DFT results

Compound & Space group & Case & Functional & Remark & Result \\
\hline
Al$_{13}$Ta$_3$O$_{21}$ & P$\bar{3}$, no. 147 & - & r²SCAN & - & theoretical band gap 0.00 eV \\
As4Te3 & R-3m & - & r2SCAN+rVV10 & - & electrons per atom (filled shells, Te 5p) 4.0; band centre from the Fermi level (filled shells, Te 5p) -3.43 eV \\
Mg$_3$MnSe$_4$ & P$\bar{4}$3m, no. 215 & - & r2SCAN+rVV10 & - & distance to the next valence band of its spin 0.00 eV \\
MgInAlF$_6$ & P312, no. 149 & holes in the valence band & r2SCAN+SOC & - & Seebeck coefficient at 600 K (doping 1e+18 per cm³) 723 μV/K; Seebeck coefficient at 600 K (doping 1e+19 per cm³) 525 μV/K; Seebeck coefficient at 600 K (doping 1e+20 per cm³) 329 μV/K; Seebeck coefficient at 600 K (doping 1e+21 per cm³) 153 μV/K \\
Ba$_3$ZrTi$_2$O$_9$ & P$\bar{3}$m1, no. 164 & holes in the valence band & r2SCAN+SOC & - & Seebeck coefficient at 900 K (doping 1e+18 per cm³) 850 μV/K; Seebeck coefficient at 900 K (doping 1e+19 per cm³) 652 μV/K; Seebeck coefficient at 900 K (doping 1e+20 per cm³) 454 μV/K; Seebeck coefficient at 900 K (doping 1e+21 per cm³) 256 μV/K \\
AuGa electrode on a-SiO$_2$ & - & - & r2SCAN with HSE06 band edges & a learned potential made the glass; doubtful & hole barrier 4.889 eV \\
HfNiSi & F$\bar{4}$3m, no. 216 & temperature: 600 K & r²SCAN & - & frequency below which heat is carried (50%) 48 cm-1; frequency below which heat is carried (90%) 109 cm-1 \\
Sr$_2$InSn & P2$_1$/m, no. 11 & - & r²SCAN & - & nearest neighbours (In–Sn) 2.96 Å; nearest neighbours (Sr–Sn) 3.48 Å \\
Au$_2$Zn$_3$ & P$\bar{3}$m1, no. 164 & - & r²SCAN & - & energy of formation -0.21 eV/atom \\
BaTm$_2$NiO$_5$ & Pnma, no. 62 & - & r2SCAN+U & - & electrons per atom (filled shells, O 2p) 5.1; band centre from the valence band top (filled shells, O 2p) -2.37 eV \\
Ba2IrO4 & P4/mmm & - & PBEsol & - & energy of formation -1.97 eV/atom \\
CuMn5(PO4)4 & P21 & - & r2SCAN+U & - & mean Bader charge (Cu) 1.26 e; mean Bader charge (Mn) 1.60 e; mean Bader charge (P) 3.87 e; mean Bader charge (O) -1.55 e \\